We ran DFT (r2SCAN) on RuIr3Ga4 (space group I4/mmm, #139) and found that its calculated band gap with spin-orbit coupling is 0.00 eV.
When BaIrAuSb2 (space group P4/nmm, #129) is calculated with hybrid DFT (HSE06), the calculated band gap with spin-orbit coupling is 0.00 eV.
We ran r2SCAN+rVV10 on La4AsTe2Se (space group P2/m) and found that its calculated band gap with spin-orbit coupling is 0.00 eV.
We ran hybrid DFT (HSE06) on SbSe (space group C2/m, #12) and found that its calculated band gap with spin-orbit coupling is 0.00 eV.
When Nb2CSb MAX phase is calculated with DFT (r2SCAN), the calculated band gap with spin-orbit coupling is 0.00 eV.
We ran DFT (r2SCAN) on PdPt2Sb2 (space group R-3m, #166) and found that its calculated band gap with spin-orbit coupling is 0.00 eV.
When TlMnFeS3 (space group P-1, #2) is calculated with DFT (r2SCAN), the calculated band gap with spin-orbit coupling is 0.00 eV.
When Sc12HfIn3 (space group P4/mmm, #123) is calculated with DFT (r2SCAN), the calculated band gap with spin-orbit coupling is 0.00 eV.
When La4SnAsSe2 (space group P2/m, #10) is calculated with r2SCAN+rVV10, the calculated band gap with spin-orbit coupling is 0.00 eV.
We ran hybrid DFT (HSE06) on a configurationally random alloy of HgxMg1−xTe (x = 0.886) (space group F-43m, #216) and found that its calculated band gap with spin-orbit coupling is 0.03 eV and its calculated gap bowing is 0.18 eV.
When Co2VTe6 (space group C2/m, #12) is calculated with r2SCAN+rVV10, the calculated band gap with spin-orbit coupling is 0.00 eV.
When a configurationally random alloy of ZnSixGe1−xN2 (x = 0.75) (space group Pna21, #33) is calculated with hybrid DFT (HSE06), the calculated band gap with spin-orbit coupling is 4.57 eV, the calculated least direct gap is 4.68 eV and the calculated gap bowing is 0.19 eV.
We ran DFT (r2SCAN) on Ca2PdPtZn (space group Imm2, #44) and found that its calculated band gap with spin-orbit coupling is 0.00 eV.
We ran DFT (r2SCAN) on Ta2Pd9Te (space group P4/mmm) and found that its calculated band gap with spin-orbit coupling is 0.00 eV.
We ran DFT (r2SCAN) on Sc3Zr3PdTe2 (space group P-62m) and found that its calculated band gap with spin-orbit coupling is 0.00 eV.
We ran hybrid DFT (HSE06) on ScAuGe (space group P63mc, #186) and found that its calculated band gap with spin-orbit coupling is 0.00 eV.
When Cm2Se2S (space group Cmcm, #63) is calculated with r2SCAN+rVV10, the calculated band gap with spin-orbit coupling is 0.48 eV.
When Hf2Co3Ru (space group P63/mmc, #194) is calculated with DFT (r2SCAN), the calculated band gap with spin-orbit coupling is 0.00 eV.
When Au2P2Se6 (space group C2/m, #12) is calculated with r2SCAN+rVV10, the calculated band gap with spin-orbit coupling is 0.00 eV.
When BiSb (space group P2/m) is calculated with hybrid DFT (HSE06), the calculated band gap with spin-orbit coupling is 0.00 eV.
When a configurationally random alloy of Zn2V0.5P1.5O7 (space group C2/m, #12) is calculated with hybrid DFT (HSE06) (remark: The cell didn't keep the structure that is given, since its atoms lie 0.31 Å (rms) from their sites, so its values are those of a distorted form), the calculated band gap with spin-orbit coupling is 4.34 eV.
When Y5Ir19Si12 (space group P-62m, #189) is calculated with DFT (r2SCAN), the calculated band gap with spin-orbit coupling is 0.00 eV.
When HfVGe (space group I4/mmm, #139) is calculated with DFT (r2SCAN), the calculated band gap with spin-orbit coupling is 0.00 eV.
When Y2SnN (space group R-3m, #166) is calculated with DFT (r2SCAN), the calculated band gap with spin-orbit coupling is 0.00 eV.
We ran DFT (r2SCAN) on Ca2Pt2AlSn3 (space group Cm, #8) and found that its calculated band gap with spin-orbit coupling is 0.00 eV.
When La4SnTeSe2 (space group Imma, #74) is calculated with r2SCAN+rVV10, the calculated band gap with spin-orbit coupling is 0.00 eV.
When PdAg9Au2 (space group P4/mmm) is calculated with DFT (r2SCAN), the calculated band gap with spin-orbit coupling is 0.00 eV.
When ScW2 (space group Fd-3m, #227) is calculated with DFT (r2SCAN), the calculated band gap with spin-orbit coupling is 0.00 eV.
When MnAu8In2 (space group C2/m, #12) is calculated with DFT (r2SCAN), the calculated band gap with spin-orbit coupling is 0.00 eV.
When Ba4LuRe2O12 (space group R-3m, #166) is calculated with DFT (r2SCAN), the calculated band gap with spin-orbit coupling is 0.00 eV.
We ran hybrid DFT (HSE06) on KTaW6S14 (space group P-6, #174) and found that its calculated band gap with spin-orbit coupling is 1.97 eV.
When Sr2Pd6GeSb (space group C2/m, #12) is calculated with DFT (r2SCAN), the calculated band gap with spin-orbit coupling is 0.00 eV.